Calculated properties

NdRh2P2 in P4/nmm by DFT-r2SCAN → nearest neighbours (Rh–P) 2.33 Å, nearest neighbours (Nd–P) 3.11 Å
UK2O4 in I4/mmm by DFT-r2SCAN → nearest neighbours (U–O) 1.93 Å, nearest neighbours (K–O) 2.68 Å